Simulation summary

At the HSE level, LiHfFeAs (F-43m, No. 216) shows a calculated band-gap energy of 1.4 eV.